Computed values

formula & space group & theory & conventional cell volume [Å³] & number of atoms in the cell \\
\hline
cubic perovskite yttrium orthoaluminate & Pm$\bar{3}$m & DFT-r2SCAN & 49.90 & 5 \\